DFT results

YFe<sub>2</sub>CoC [P4/mmm] by PBEsol (remark: doubtful: two programs disagree under PBEsol; another spin order may be lower) => magnetic moment 1.83 μB per formula unit
KMn<sub>2</sub>F<sub>7</sub> [P-1] by PBE => magnetic moment 8.0 μB per formula unit
PbFe<sub>4</sub>O<sub>7</sub> [C2/c] by PBE+U => magnetic moment 0.00 μB per formula unit
SrTa<sub>3</sub>Au [Pmma] by r2SCAN => magnetic moment 0.00 μB per formula unit
VSnO<sub>4</sub> [Pnc2] by LDA (remark: another spin order may be lower) => magnetic moment 1.00 μB per formula unit
BaGdCuSeS<sub>2</sub> [Cmcm] by r2SCAN+rVV10 => magnetic moment 0.00 μB per formula unit
HgTe7 [P3121] by r2SCAN+rVV10 => magnetic moment 0.00 μB per formula unit
CoPd<sub>2</sub>Ni<sub>5</sub> [C2/m] by PBEsol (remark: another spin order may be lower) => magnetic moment 5.48 μB per formula unit
Ag<sub>5</sub>InSe<sub>4</sub> [P2<sub>1</sub>] by r2SCAN+rVV10 => magnetic moment 0.00 μB per formula unit
ZrWO<sub>4</sub> [I4<sub>1</sub>/amd] by r2SCAN+rVV10 => magnetic moment 0.00 μB per formula unit
Cr3RhN [Pm-3m] by r2SCAN => magnetic moment 0.00 μB per formula unit
erbium oxyfluoride [R-3m] by rVV10 (remark: other calculations of this phase find no net moment) => magnetic moment 3.0 μB per formula unit
TiNbCu3 [I4mm] by LDA => magnetic moment 0.00 μB per formula unit
TiTeSe [P3m1] by r2SCAN+D4 => magnetic moment 0.00 μB per formula unit
TaON [I41md] by r2SCAN+rVV10 => magnetic moment 0.00 μB per formula unit
UNCl<sub>3</sub> [Cmcm] by r2SCAN+rVV10 => magnetic moment 0.00 μB per formula unit